Simulation summary

formula & space group & functional & remark & result \\
\hline
barium thorate & Imma, orthorhombic & HSE06 & - & total magnetic moment 0.00 μB/formula unit \\
CsCl-type CoFe & - & LDA & - & net magnetic moment 4.31 μB per formula unit \\
nickel gallium silicide (Ni$_{3}$GaSi$_{5}$) & Imm2, orthorhombic & PBEsol & - & total magnetization per formula unit 0.00 Bohr magnetons \\
barium nickel silicide (BaNi$_{2}$Si$_{2}$) & I4/mmm, tetragonal & r2SCAN & - & magnetic moment per formula unit 0.00 μB \\
Mn-Co compound MnCo$_{3}$ & R$\bar{3}$m, rhombohedral & HLE17 & doubtful: the result may owe much to the strain of another method's geometry & magnetic moment per formula unit 8.40 μB \\
thallium hafnium oxide (Tl$_{4}$Hf$_{3}$O$_{12}$) & P$\bar{1}$, triclinic & PBEsol & - & net magnetic moment 0.00 μB/formula unit \\
tantalum niobium vanadium oxide (TaNb$_{2}$VO$_{8}$) & P$\bar{1}$, triclinic & PBE & another spin order may be lower & total magnetic moment 3.43 μB per formula unit \\
Sc-Co-In compound Sc$_{3}$CoIn$_{2}$ & P4/mmm, tetragonal & r2SCAN & - & net magnetic moment 0.70 μB/formula unit \\
chromium manganese selenide (CrMnSe$_{4}$) & P2/m, monoclinic & LDA & - & total magnetization 5.22 μB per formula unit \\
lithium osmium nitride (Li$_{6}$OsN$_{4}$) & P4$_{2}$/nmc, tetragonal & r2SCAN & - & net magnetic moment 0.00 μB/formula unit \\
lanthanum titanium aluminum oxide (La$_{3}$Ti$_{2}$AlO$_{9}$) & P$\bar{3}$m1, trigonal & AM05 & - & net magnetic moment 0.00 μB/formula unit \\
F$_{3}$K$_{3}$O$_{3}$W & R3, rhombohedral & r2SCAN+rVV10 & - & total magnetic moment per formula unit 0.00 μB \\
F$_{9}$Mo$_{2}$N$_{3}$W$_{2}$ & P1, triclinic & r2SCAN+U & - & total magnetic moment 0.00 μB/formula unit \\
1T-chromium diselenide & - & LDA & - & total magnetization per formula unit 2.16 Bohr magnetons \\
titanium sulfide (Ti$_{31}$S$_{32}$) & Cm, monoclinic & r2SCAN & - & net moment 0.00 μB/formula unit \\
strontium tantalum oxide (Sr$_{5}$Ta$_{4}$O$_{15}$) & P$\bar{3}$c1, trigonal & HSE06 & - & total magnetization per formula unit 0.00 Bohr magnetons \\